{"formula": "K₄ReO₅", "sg": "I4", "xc": "r2SCAN shifted to the HSE06 gap", "refractive index in the long-wavelength limit": 1.82, "high-frequency dielectric constant": 3.31, "refractive index n (λ = 589 nm)": 2.13, "birefringence Δn at long wavelengths": 0.135, "Δn at 589 nm": 0.432, "direct absorption onset at α = 1 μm⁻¹ [eV]": 2.17}
{"formula": "C₆H₆O₃", "sg": "P1̄", "xc": "r2SCAN+rVV10 shifted to the HSE06 gap", "refractive index in the long-wavelength limit": 1.78, "high-frequency dielectric constant": 3.18, "refractive index n (λ = 589 nm)": 1.84, "birefringence Δn at long wavelengths": 0.552, "Δn at 589 nm": 0.636, "Abbe value": 18}
{"formula": "Na₃PtPu₃S₈", "sg": "R3̄m", "xc": "r2SCAN shifted to the HSE06 gap", "refractive index in the long-wavelength limit": 2.56, "high-frequency dielectric constant": 6.54, "refractive index n (λ = 589 nm)": 3.27, "birefringence Δn at long wavelengths": 0.510, "Δn at 589 nm": 1.283, "direct absorption onset at α = 1 μm⁻¹ [eV]": 1.76}
{"formula": "C6H8O2", "sg": "C2/m", "xc": "r2SCAN+rVV10 shifted to the HSE06 gap", "refractive index in the long-wavelength limit": 1.62, "high-frequency dielectric constant": 2.63, "refractive index n (λ = 589 nm)": 1.63, "birefringence Δn at long wavelengths": 0.020, "Δn at 589 nm": 0.021, "Abbe value": 75}
{"formula": "Na2TlBiSe4", "sg": "P2/m", "xc": "r2SCAN+rVV10 shifted to the HSE06 gap", "refractive index in the long-wavelength limit": 3.19, "high-frequency dielectric constant": 10.2, "refractive index n (λ = 589 nm)": 3.25, "birefringence Δn at long wavelengths": 0.278, "Δn at 589 nm": 0.221, "direct absorption onset at α = 1 μm⁻¹ [eV]": 1.29}
{"formula": "NaCaAlCl₆", "sg": "P312", "xc": "r2SCAN+rVV10 shifted to the HSE06 gap", "refractive index in the long-wavelength limit": 1.69, "high-frequency dielectric constant": 2.85, "refractive index n (λ = 589 nm)": 1.71, "birefringence Δn at long wavelengths": 0.022, "Δn at 589 nm": 0.024, "Abbe value": 48}
{"formula": "Sr₂GaGeN", "sg": "P2₁/m", "xc": "r2SCAN shifted to the HSE06 gap", "refractive index in the long-wavelength limit": 3.29, "high-frequency dielectric constant": 10.8, "refractive index n (λ = 589 nm)": 3.11, "birefringence Δn at long wavelengths": 0.867, "Δn at 589 nm": 0.652, "direct absorption onset at α = 1 μm⁻¹ [eV]": 1.37}
{"formula": "C17H26N2O9", "sg": "P1", "xc": "r2SCAN+rVV10 shifted to the HSE06 gap", "refractive index in the long-wavelength limit": 1.58, "high-frequency dielectric constant": 2.50, "refractive index n (λ = 589 nm)": 1.59, "birefringence Δn at long wavelengths": 0.065, "Δn at 589 nm": 0.070, "Abbe value": 62}
{"formula": "TmCu₃S₃", "sg": "R3̄", "xc": "r2SCAN shifted to the HSE06 gap", "refractive index in the long-wavelength limit": 2.79, "high-frequency dielectric constant": 7.80, "refractive index n (λ = 589 nm)": 3.07, "birefringence Δn at long wavelengths": 0.113, "Δn at 589 nm": 0.179, "direct absorption onset at α = 1 μm⁻¹ [eV]": 2.74}
{"formula": "cubic magnesium peroxide", "xc": "r2SCAN shifted to the HSE06 gap", "refractive index in the long-wavelength limit": 1.66, "high-frequency dielectric constant": 2.76, "refractive index n (λ = 589 nm)": 1.67, "Abbe value": 67, "direct absorption onset at α = 1 μm⁻¹ [eV]": 6.50, "calculated absorption edge offset above E_g [eV]": 0.14}
{"formula": "LaEr₃S₆", "sg": "P2₁/m", "xc": "r2SCAN shifted to the HSE06 gap", "refractive index in the long-wavelength limit": 2.49, "high-frequency dielectric constant": 6.18, "refractive index n (λ = 589 nm)": 2.65, "birefringence Δn at long wavelengths": 0.022, "Δn at 589 nm": 0.027, "direct absorption onset at α = 1 μm⁻¹ [eV]": 2.58}
{"formula": "C₁₀H₉Br₄N₃Pt", "sg": "P2₁/m", "xc": "r2SCAN+rVV10 shifted to the HSE06 gap", "refractive index in the long-wavelength limit": 2.13, "high-frequency dielectric constant": 4.53, "refractive index n (λ = 589 nm)": 2.40, "birefringence Δn at long wavelengths": 0.322, "Δn at 589 nm": 0.741, "direct absorption onset at α = 1 μm⁻¹ [eV]": 2.08}